Compound & Symmetry & Theory & Result \\
\hline
Zn$_{3}$CuIr & C2/m, #12 & DFT-r2SCAN & volume 13.3 A^3/atom \\
CuNaClI & P3m1, #156 & DFT-PBEsol & average electron effective mass 0.23 m₀ \\
Mn$_{9}$Ti$_{2}$Hf & C2/m, #12 & DFT-r2SCAN & computed energy gap 0.00 eV \\
Zn$_{2}$AgPt$_{2}$ & P4/mbm, #127 & DFT-r2SCAN & ε$_{2}$^inter(3 eV) 8.8; ε$_{2}$^inter(5 eV) 5.1 \\
InBaAsO & Pmc2$_{1}$, #26 & r2SCAN+rVV10 & distance to the convex hull 83 meV per atom; cohesive energy (E$_{coh}$) 4.23 eV per atom; calculated density 5.13 g/cm^3 \\
Ir$_{6}$LaGe$_{3}$Si & P$\bar{6}$m2, #187 & DFT-r2SCAN & magnitude of C$_{Q}$(Ge) 31.7 MHz; highest Ge NQR frequency 5.11 MHz; Si-site field-gradient asymmetry parameter 0.00 \\
CuPdCaAs$_{2}$ & I$\bar{4}$m2, #119 & DFT-r2SCAN & As 4p PDOS per atom integrated over occupied states 4.0; occupied As 4p band center relative to the Fermi level -4.13 eV \\
Ga$_{4}$Co$_{5}$Ge & P4/mmm, #123 & DFT-r2SCAN & average QTAIM charge of Co -0.28 e; average QTAIM charge of Ga 0.33 e; average QTAIM charge of Ge 0.09 e \\
TcBr3 & P63/mcm & r2SCAN+rVV10 & Tc 4d PDOS per atom integrated over occupied states 5.7; centroid of the occupied Tc 4d PDOS (E$_{VBM}$ = 0) -2.98 eV; Br 4p PDOS per atom integrated over occupied states 5.2; centroid of the occupied Br 4p PDOS (E$_{VBM}$ = 0) -4.02 eV \\
C$_{8}$H$_{14}$O$_{6}$Se$_{2}$ & P$\bar{1}$, #2 & r2SCAN+D3(BJ)-ATM & volume 9.3 A^3/atom \\
Ti2Cu3 on BeTe(001) & - & DFT-r2SCAN & energy per unit interface area 0.50 J/m^2 \\
Cu$_{3}$La$_{2}$O$_{6}$ & Cmm2, #35 & r2SCAN+U+rVV10 & largest atom-resolved magnetic moment 0.61 μB; magnetization 0.00 T; energy of the lowest non-ferromagnetic order relative to the ferromagnetic state -4 meV per magnetic atom \\
InHg$_{2}$CsBr$_{4}$ & P1, #1 & r2SCAN+rVV10 & electron density-of-states effective mass 2.4 m₀; effective density of states in the conduction band at 300 K 9.4e+19 cm⁻³; gap to the next-higher conduction band 0.93 eV; hole effective mass m$_{p}$* 1.9 m₀; DOS effective mass m*$_{DOS}$ (holes) 2.4 m₀; effective valence band density of states (300 K) 9.1e+19 cm⁻³ \\
InFe$_{6}$Y$_{12}$ & Im$\bar{3}$, #204 & DFT-r2SCAN & Y 4d PDOS at E$_{F}$ (states/eV/Y atom) 0.80; Fe 3d PDOS at E$_{F}$ (states/eV/Fe atom) 0.56; In 5s PDOS at E$_{F}$ (states/eV/In atom) 0.017; In 5p PDOS at E$_{F}$ (states/eV/In atom) 0.36 \\
ScCoRuSn & F-43m & DFT-r2SCAN & Sn 5s PDOS per atom integrated over occupied states 1.3; occupied Sn 5s band center relative to the Fermi level -8.89 eV; Sn 5p PDOS per atom integrated over occupied states 2.9; occupied Sn 5p band center relative to the Fermi level -4.13 eV \\
Sn$_{4}$CuPd$_{3}$Sr$_{2}$ & P$\bar{4}$m2, #115 & DFT-r2SCAN & reflectivity for light of wavelength 450 nm 43 %; reflectivity for light of wavelength 550 nm 62 %; reflectivity for light of wavelength 633 nm 69 %; reflectivity for light of wavelength 650 nm 70 % \\